DFT results

C18H13Cl2NO2 [P-1, triclinic]; r2SCAN+rVV10; electron mass (at 20° from [1−10]) 4.8 m_e; electron mass (at 13° from [11−1]) 10 m_e; electron mass (at 6° from [111]) 27 m_e
HfPd5Si [P4/mmm, tetragonal]; r2SCAN; rms displacement along one axis at 0 K (Hf) 0.030 Å; rms displacement along one axis at 0 K (Pd) 0.034 Å; rms displacement along one axis at 0 K (Si) 0.047 Å
BaTe2 [I4/mcm, tetragonal], barium vacancy diffusion, ion charge: 2, path: the easiest that leads in all three directions; r2SCAN+rVV10 on a learned potential's paths; migration barrier in all three directions 1.23 eV
MoZr2Se3Te3 [P3m1, trigonal]; PBEsol+DMFT; largest lasting moment of a d shell in the paramagnet 0.371 μB; largest instantaneous moment of a d shell 1.926 μB; mass enhancement of the quasiparticles 1.188
FeNbO4 [C2/m, monoclinic]; r2SCAN with the gap of HSE06, with independent particles; film's extinction coefficient k at 365 nm 0.00; film's refractive index n at 365 nm 2.44
CaGa2S4 [Fddd, orthorhombic], gallium-on-calcium antisite defect (Ga_{Ca}), 8a site (0.12, 0.12, 0.12), most favorable growth conditions for the defect; r2SCAN with HSE06 band edges; formation energy with Fermi level at valence band top (charge +1) 0.28 eV; formation energy with Fermi level at valence band top (charge 0) 1.65 eV; formation energy with Fermi level at valence band top (charge -1) 3.21 eV
CrTiO4(SO4) [P3, trigonal]; r2SCAN+U; shear modulus 22 GPa; Young's modulus 50 GPa
Zr4Ru5Al [P4/mmm, tetragonal]; r2SCAN; absorption of a small sphere in water (400 to 700 nm) 9.4 μm²/μm³; absorption of a small sphere in water (700 to 1350 nm) 4.6 μm²/μm³
Co6GaAl5 [Cmmm], (021) surface, ending in Co over Ga; r2SCAN; work function 4.34 eV
body-centered cubic Nb (110)/rhombohedral RbNdS2 (10-14); r2SCAN+rVV10; shortest distance across 2.56 Å; interface dipole 2.46 eV
Ca2TaN3 [Cmce, orthorhombic]; r2SCAN; electrons per atom (filled shells, Ta 5d) 2.9; band centre from the valence band top (filled shells, Ta 5d) -3.14 eV; electrons per atom (filled shells, N 2p) 4.4; band centre from the valence band top (filled shells, N 2p) -2.06 eV
Nb(PF6)F4 [P-1]; r2SCAN+rVV10; calculated band gap 5.18 eV
CaIrO4 [P21, monoclinic]; r2SCAN; energy above hull 55 meV/atom; cohesive energy 5.02 eV/atom; density 6.71 g/cm³; formation energy with spin-orbit coupling -1.611 eV/atom
CO2 [P42/mnm]; r2SCAN+rVV10; hole mass (in the ab plane) 2.0 m_e
tetragonal TiAl (001)/orthorhombic ThS2 (100); r2SCAN+rVV10 (remark: this method failed a lab check: work of separation); work of separation 2.76 J/m²
SrGa2Sb2 [R-3m, rhombohedral]; r2SCAN+rVV10; interband ε2 (0.5 eV) 1.2; interband ε2 (0.75 eV) 1.7; interband ε2 (1 eV) 2.2; interband ε2 (1.25 eV) 3.0; interband ε2 (1.5 eV) 5.1; interband ε2 (2 eV) 11
ThTe3 [P21/m]; HSE06; calculated band gap 1.00 eV
amorphous Zn54Mg22Hf16Sn8 oxide; r2SCAN+rVV10 (remark: a learned potential made the glass); density 6.096 g/cm³; Young's modulus 117.069 GPa; mean coordination of the cations 4.775; mean bond length 2.025 Å; formation energy -2.298 eV/atom
cubic PbF2 (111)/cubic PbS (111); r2SCAN+rVV10; work of separation 0.339 J/m²; shortest distance across 3.04 Å; interface dipole -0.0476 eV
RhPdNi2Ge2 [P4mm, tetragonal], ε_[100] = +1.5%, uniaxial; LDA; density of states within about 0.2 eV of the Fermi level 0.405 states/eV per atom
ordered Zr0.5Ti0.5CuSi2 [P4mm, tetragonal], neutral vacant titanium site (Va_{Ti}), vs. pure elements, 32 atoms/cell; r2SCAN; defect formation energy 3.82 eV
Fe3Ni [Cmmm], (112) surface; r2SCAN; surface energy 2.40 J/m2
low-temperature tetragonal Pr2NiO4; r2SCAN+U; rms displacement along one axis at 0 K (Pr) 0.033 Å; rms displacement along one axis at 0 K (Ni) 0.038 Å; rms displacement along one axis at 0 K (O) 0.059 Å
ThZn4 [I4/mmm], (112) surface, ending in Zn over ThZn2; r2SCAN; work function 3.84 eV
Sr2MgWO6 [I4/m, tetragonal], magnesium-on-strontium antisite defect (Mg_{Sr}), growth conditions giving the lowest defect formation energy; r2SCAN with HSE06 band edges (remark: further charges may be stable); formation energy with Fermi level at valence band top (charge +2) 0.03 eV; formation energy with Fermi level at valence band top (charge 0) 1.68 eV; formation energy with Fermi level at valence band top (charge -1) 6.30 eV
TiNb2Ru3 [P4/mmm, tetragonal]; r2SCAN; lattice constant a 3.065 Å; lattice constant c 9.767 Å; density 9.719 g/cm³; mean distance to the nearest neighbour 2.692 Å
CaMgSb [I4/mmm, tetragonal]; r2SCAN (remark: without LO-TO splitting); top optical phonon 248 cm-1
YMg3Au2 [Pmc21]; r2SCAN; nearest neighbours (Mg–Au) 2.68 Å; nearest neighbours (Y–Au) 2.97 Å
La2Ir4AuGe3 [P-4m2, tetragonal]; r2SCAN; width of hyperbolic range 0.00 eV; mean interband ε2 from 800 to 2500 nm 33
Mn3TeO8 [C2/m]; r2SCAN+U+rVV10; nearest neighbours (Mn–O) 1.91 Å; nearest neighbours (Te–O) 1.92 Å
MnFe11Ir4 [Pm-3m, cubic]; r2SCAN; lattice constant a 5.903 Å; density 11.61 g/cm³; mean distance to the nearest neighbour 2.543 Å; shortest distance from Ir to its first shell of neighbours 2.529 Å; longest distance from Ir to its first shell of neighbours 2.565 Å
Rh2PtInB [P4/mmm]; r2SCAN; plasma frequency 1.65 eV; rms Fermi velocity 3.89 ×10⁵ m/s; resistivity times mean free path 70.9 ×10⁻¹⁶ Ω m²; lowest plasma frequency 1.45 eV; highest plasma frequency 1.74 eV; resistivity times mean free path along best axis 62.2 ×10⁻¹⁶ Ω m²